DFT results

[HSE] PbAc2NiO6 in C2/m: calculated minimum direct energy gap = 2.30 eV, calculated band gap including spin-orbit coupling = 2.31 eV